formula & space group & functional & remark & result \\
\hline
Be$_{3}$CdS$_{3}$Se & R3m, #160 & DFT-r2SCAN & - & hole mass (harmonic mean over directions) 0.514 m_e; shear modulus (Hill average) 42.24 GPa; Young's modulus (Hill average) 107.3 GPa; elastic constant C11 133.6 GPa; elastic constant C12 43.04 GPa \\
Ba$_{2}$CaZr$_{3}$O$_{9}$ & P$\bar{3}$m1, #164 & DFT-r2SCAN & doubtful & hole mass (harmonic mean over directions) 1.281 m_e \\